Calculated properties

formula; space group; theory; remark; total spin moment per formula unit [μB]
Heusler FeNi2Si; Fm-3m; LAK; other calculations of this phase find no net moment; 3.60
Cl2NbS2; C2/m; r²SCAN+rVV10; -; 0.00